{"formula": "Fe4USi4", "sg": "I4/m, #87", "xc": "LDA", "remark": "not the ground state; doubtful: it includes the strain energy of another functional's geometry", "E_form [eV per atom]": -0.43}
{"formula": "ZnScPO", "sg": "R-3m, #166", "xc": "MACE-MPA-0+D3(BJ) (machine-learned potential)", "E_form [eV per atom]": -1.84}
{"formula": "ZnCe2BaN4", "sg": "Cmcm, #63", "xc": "r²SCAN", "E_form [eV per atom]": -1.24}
{"formula": "AlVB", "sg": "Cmcm, #63", "xc": "r²SCAN", "E_form [eV per atom]": -0.58}
{"formula": "ZnSe2O5", "sg": "Pbcn", "xc": "r²SCAN", "E_form [eV per atom]": -1.02, "measured": "formation enthalpy = -888.3 kJ/mol (298 K, approximate, derived from dissolution enthalpy, acid solution calorimetry)"}
{"formula": "Y4Cu3AgSn2", "sg": "Cm", "xc": "PBEsol", "E_form [eV per atom]": -0.50}
{"formula": "Cr7(PO4)6", "sg": "P-1", "xc": "r2SCAN+rVV10", "E_form [eV per atom]": -2.40}
{"formula": "RuCuCa2O6", "sg": "P2_1/c, #14", "xc": "r2SCAN+U", "E_form [eV per atom]": -1.98}
{"formula": "Zn4MgSe4Te", "sg": "Imm2, #44", "xc": "mBEEF", "E_form [eV per atom]": -0.81}
{"formula": "K4CaU3S12", "sg": "Im-3m", "xc": "r2SCAN+rVV10", "E_form [eV per atom]": -1.50}
{"formula": "CrMgLa2O6", "sg": "C2/m, #12", "xc": "r2SCAN+U", "E_form [eV per atom]": -3.22}
{"formula": "Cs3VO2(SO4)2", "sg": "P2/c", "xc": "r²SCAN", "E_form [eV per atom]": -2.07}